First-principles data

Zn3Pd (space group No. 139) by DFT (PBEsol) => conventional cell volume 109.3 Å³, number of atoms in the cell 8
triclinic CaGe2O5 by rigid-ion Morse (force field) (remark: doubtful) => conventional cell volume 189.1 Å³, number of formula units Z 2
ScCsSe2 (space group No. 166) by DFT (PBE) => unit cell volume (hexagonal axes) 356.0 Å³, number of atoms in the cell 12, volume per atom 29.67 Å³
Li3Hg2Zn7In3S15 (space group Cm) by DFT (r2SCAN) => conventional cell volume (Z = 2) 1207 Å³